When a neutral O vacancy (V_O) in InPd2O4 [I41/a] (in the oxygen-rich limit) is calculated with r²SCAN, the formation energy is 2.29 eV.
We ran HSE on a neutral Hf vacancy (V_Hf) (13-fold site) in In2PtHf6 [P-62m] (relative to the pure elements, supercell of 27 atoms) (remark: doubtful: it includes the strain energy of another functional's geometry) and found that its formation energy is 2.36 eV.
We ran GGA-PBEsol on a neutral La vacancy (V_La) (next to 8 La and 4 Mg) in La3Mg4 [I4/mmm] (35-atom cell, La-rich growth conditions) and found that its formation energy is 1.45 eV.
When a neutral Mg vacancy (V_Mg) in GaCr3Mg2S8 [R-3m] (relative to the pure elements, supercell of 28 atoms) is calculated with SevenNet-0 (machine-learned potential) (remark: not the ground state), the formation energy is 3.01 eV.
We ran r²SCAN on a neutral C vacancy in LiH2C5O4 [P-1] (site 2i at 0.25 0.43 0.88, C-rich) and found that its formation energy is 1.51 eV.
When a neutral Y vacancy (V_Y) in GaIr3Y2 [P63/mmc] (relative to the pure elements, supercell of 36 atoms) is calculated with r²SCAN, the formation energy is 3.16 eV.
We ran MACE-MPA-0 (machine-learned potential) on a neutral O vacancy (V_O) (next to 1 Nb and 1 Sc) in Nb3ScBa4O12 [Im-3m] (relative to the pure elements, supercell of 40 atoms) and found that its formation energy is 6.18 eV.
We ran r2SCAN+rVV10 on a neutral Cr vacancy (V_Cr) in chromium selenide bromide [P3m1] (relative to the pure elements, supercell of 27 atoms) (remark: doubtful) and found that its formation energy is 3.64 eV.
When a neutral Zr vacancy (V_Zr) (site 1 of 3) in Zr5CN4 [Immm] (relative to the pure elements, supercell of 30 atoms) is calculated with r²SCAN, the formation energy is 2.98 eV.
When neutral H at an interstitial site (H_i) in InCd2SbO6 [R3] (relative to the pure elements, supercell of 30 atoms) is calculated with BLYP (remark: doubtful: it includes the strain energy of another functional's geometry), the formation energy is 0.60 eV.
We ran GGA-PBEsol on the neutral Sn self-interstitial (Sn_i) in SnNb5Ge2 [Fmmm] (relative to the pure elements, supercell of 32 atoms) and found that its formation energy is 4.98 eV.
We ran r²SCAN on a neutral Se vacancy (V_Se) (site 1 of 9) in Sn3Ta2SSe9 [P1] (relative to the pure elements, supercell of 30 atoms) (remark: doubtful: it includes the strain energy of another functional's geometry) and found that its formation energy is 2.10 eV.